crystal  theory  remark  result
Pmn21 Cu2HgSiS4(010)/Fm-3m CsH(100)  r2SCAN+rVV10  -  work of separation 0.38 J/m²; shortest distance across 1.55 Å; interface dipole 1.30 eV
P-6m2 TaN(10-10)/Fm-3m NiO(100)  r2SCAN+rVV10  this method failed a lab check: work of separation  work of separation 2.89 J/m²